## Pnma SrGd2O4(001) on I4/mmm Sr2TiO4(110)
r²SCAN+rVV10 results
interface separation energy: 1.36 J/m^2
shortest distance across the interface: 1.90 Å
interfacial dipole: -0.155 eV

## LiPtZn3 in Cmcm
the RPA on formation and cohesion (on r²SCAN's orbitals) results
RPA atomization energy per atom: 2.51 eV atom⁻¹
E_f (RPA): -0.441 eV atom⁻¹

## LaPd3In2 in Pnma
r2SCAN results
Bader partial charge averaged over La sites: 1.53 e
Bader partial charge averaged over Pd sites: -0.74 e
Bader partial charge averaged over In sites: 0.35 e

## Cu4Ni2SiGeO10 in Cm, +2.25% uniaxial strain parallel to [001]
r2SCAN results
maximum atom-resolved spin moment: 1.696 Bohr magnetons
E_strain: 3.684 meV per atom
uniaxial tensile stress (negative in compression): 4.573 GPa

## Au3Cd7 in C2/m, without spin polarization
r2SCAN results
density: 11.49 g/cc
atomization energy per atom: 1.91 eV atom⁻¹
electronic DOS g(EF): 0.305 per eV per atom

## PtRhCu2 in Cmmm
r2SCAN results
density: 13.43 g/cc
mean NN distance: 2.621 Å
a: 5.445 Å
lattice parameter b: 7.148 Å
unit-cell edge length c: 2.700 Å
⟨d⟩ from the Rh site to its 12 NNs: 2.651 Å

## GdMg in P4/mmm
r2SCAN results
calculated energy gap: 0.0 eV

## BaNd2In2O7 in P42/mnm, T/K = 300
r2SCAN results
phonon frequency below which 50% of the heat is carried for a grain size of 100 nm: 57 cm-1
phonon frequency below which 90% of the heat is carried for a grain size of 100 nm: 228 cm-1

## YCoBr in P-3m1
r²SCAN+rVV10 results
V/N: 24 Å³/atom

## In2TeSe4 in I4/m
G0W0@r²SCAN (with r²SCAN's spin-orbit coupling added) results
calculated G0W0+SOC direct band gap: 2.43 eV
calculated direct QP gap minus fundamental QP gap (G_0W_0, SOC included): 0.18 eV

## a-In0.8Ti0.2O1.6/GaN
r²SCAN with hybrid band edges results
remark: a learned potential made the glass
valence band step from In0.8Ti0.2O1.6 to GaN: 1.059 eV

## lanthanum(III) phosphate in I41/amd
r²SCAN shifted to the HSE06 gap results
refractive index perpendicular to the c axis at 589 nm: 1.71
c-axis refractive index at 589 nm: 1.78
experiment: LaPO4 (monazite, P21/c): refractive index = 1.785 (at 589 nm, least principal value), refractive index = 1.84 (at 589 nm, greatest principal value)